- monoclinic Na₂NiCoO₄ (P2/c, no. 13): r²SCAN enthalpy of formation -1.5 eV per atom
- monoclinic K₂Mn₃S₄ (P2/c, no. 13): r²SCAN enthalpy of formation -1.3 eV per atom
- hexagonal TiTaRu₂ (P6̄m2, no. 187): r²SCAN enthalpy of formation -0.1 eV per atom
- trigonal NbVSi (P3m1, no. 156): GGA-PBEsol enthalpy of formation 0.0 eV per atom
- tetragonal Ti₂HfCN₂ (I4/mmm, no. 139): GGA-PBE (remark: doubtful: it includes the strain energy of another functional's geometry) enthalpy of formation -1.5 eV per atom
- NaNSiO (R3m): LDA enthalpy of formation -0.9 eV per atom
- cubic ZrRuBi (F4̄3m, no. 216): r²SCAN enthalpy of formation -0.4 eV per atom
- hexagonal CaThAu₂Sb₂ (P6̄m2, no. 187): r²SCAN enthalpy of formation -0.9 eV per atom
- rhombohedral Li₂LaCu₂Si₂ (R3̄m, no. 166): r²SCAN enthalpy of formation -0.4 eV per atom
- Rb2HfCl6 (P-3m1): r²SCAN+rVV10 enthalpy of formation -2.4 eV per atom
- Lu3TiN4 (Pm-3m): GGA-PBEsol enthalpy of formation -1.9 eV per atom
- trigonal Ag₃Bi₂O₆Cl (P3̄1m, no. 162): r²SCAN+rVV10 enthalpy of formation -0.6 eV per atom
- half-Heusler LuNiSb (F4̄3m, no. 216): LAK enthalpy of formation -0.8 eV per atom
- tetragonal EuCuP (I4₁md, no. 109): r²SCAN enthalpy of formation -1.0 eV per atom
- tetragonal (PCl₄)(TeCl₅) (P4/n, no. 85): r²SCAN+D4 enthalpy of formation -0.8 eV per atom
- tetragonal LiNH₂: r²SCAN enthalpy of formation -0.6 eV per atom; vs experiment: formation enthalpy -179.5 kJ/mol (single crystal, 298 K)